Computed values

With LDA, we obtain for WHfVO₆ [P312, no. 149] (remark: not the ground state) an atomic volume of 10.6 Å3/atom.
With r2SCAN+U+rVV10, we obtain for Cd₅MnBr₁₂ [C2/m, no. 12] an atomic volume of 28.4 Å3/atom.
With r2SCAN, we obtain for Ga3O3(AsO4) [R3m] an atomic volume of 11.6 Å3/atom.
With r2SCAN, we obtain for a disordered solid solution of Co₂MnGa₀.₂₅Sb₀.₇₅ [Fm-3m, no. 225] an atomic volume of 12.8 Å3/atom.
With r2SCAN, we obtain for Cd₃Hg₃S₂Te₄ [P3m1, no. 156] an atomic volume of 32.1 Å3/atom.
Calculations on CoAsO4 [C2/m] with r2SCAN+rVV10 yield an atomic volume of 10.2 Å3/atom.
Calculations on Ir4CuAl3 [Pmmm] (at 1.5 GPa) with r2SCAN yield an atomic volume of 13.2 Å3/atom.
Calculations on BaPt3Cu2 [P6/mmm] with r2SCAN yield an atomic volume of 18.0 Å3/atom.
With AM05, we obtain for W₃Au [Pm-3n, no. 223] an atomic volume of 15.8 Å3/atom.
With PBEsol, we obtain for Al2BAs3 [I-4m2] (-0.75% biaxial strain in the (001) plane) an atomic volume of 19.5 Å3/atom.
With HSE06, we obtain for Hf₂FeIn [P4/mmm, no. 123] an atomic volume of 18.6 Å3/atom.
With r2SCAN+rVV10, we obtain for Cs2ZrAg2Po4 [C222] an atomic volume of 38.2 Å3/atom.
Calculations on Nb3WO8 [Pm-3m] (+2.4% uniaxial strain along [111]) with r2SCAN+SOC yield an atomic volume of 10.2 Å3/atom.
Calculations on La₆GeSe₃S₂ [C2/m, no. 12] with r2SCAN+rVV10 yield an atomic volume of 27.7 Å3/atom.
Calculations on Ag₇In [Fmmm, no. 69] with r2SCAN+SOC yield an atomic volume of 17.8 Å3/atom.
With SG4, we obtain for Rb3AuBr2 [Immm] an atomic volume of 41.7 Å3/atom.